At the DFT-r2SCAN level, Ti3VC4 in Cmmm shows an electron-phonon coupling strength of 0.50, a relative contribution of the three lowest phonon branches to λ of 38 %, a superconducting transition temperature of 2.7 K, a Tc^aniso of 3.4 K, a McMillan Tc of 3.2 K and an Allen–Dynes Tc of 3.3 K.
According to PBEsol + SOC, Ba3Al2Sn2 in Immm has an electron-phonon coupling strength of 0.32, a relative contribution of the three lowest phonon branches to λ of 14 %, a superconducting transition temperature of 0.00 K, a Tc^aniso of 0.00 K, a phonon-enhanced Sommerfeld coefficient of 9.0 mJ/(K² mol of formula units) and a DOS at EF summed over both spin channels of 0.42 per eV per atom.
According to DFT-r2SCAN, Pt3Te2 in R32, No. 155 has an electron-phonon coupling strength of 0.26, a relative contribution of the three lowest phonon branches to λ of 32 %, a superconducting transition temperature of 0.00 K, a Tc^aniso of 0.00 K, a phonon-enhanced Sommerfeld coefficient of 5.0 mJ/(K² mol of formula units) and a DOS at EF summed over both spin channels of 0.34 per eV per atom.
According to DFT-r2SCAN, La4Ni2Rh in Fdd2, No. 43 has an electron-phonon coupling strength of 1.39, a relative contribution of the three lowest phonon branches to λ of 16 %, a superconducting transition temperature of 8.0 K, a Tc^aniso of 8.2 K, a McMillan Tc of 7.6 K and an Allen–Dynes Tc of 8.3 K.